1. Hg2CdTeSe2 (space group Cmc2_1), holes: HSE06 + SOC S (300 K, doping 1e+18 cm⁻³) 465 μV/K, S (300 K, doping 1e+19 cm⁻³) 276 μV/K, S (300 K, doping 1e+20 cm⁻³) 116 μV/K, S (300 K, doping 1e+21 cm⁻³) 33 μV/K
2. Th2U2N7 (space group Fd-3m): r2SCAN density of states at the Fermi level 0.57 per eV per atom
3. C20H28CoNa2O26 (space group P-1), (111) surface, ending in HO3 over CH5O: r²SCAN+U+rVV10 scalar surface stress ½ Tr f (positive if tensile) 0.1 N/m
4. CdIn2GeSb4 (space group I-42m): MACE-MPA-0 (machine-learned potential) heat of formation -0.04 eV atom⁻¹